Simulation summary

Crystal & Space group & Functional & Remark & Result \\
\hline
Cs3TaS2Se2 & Fmm2, No. 42 & MACE-MPA-0 (machine-learned potential) & - & frequency of the lowest Γ-point optical mode (negative values denote imaginary frequencies) 30.07 cm^-1 \\
Rb3HoSc2Te6 & C2/m, No. 12 & r²SCAN+rVV10 & 4f levels left out & hull distance 4 meV/atom; ρ_calc 5.12 g/cc \\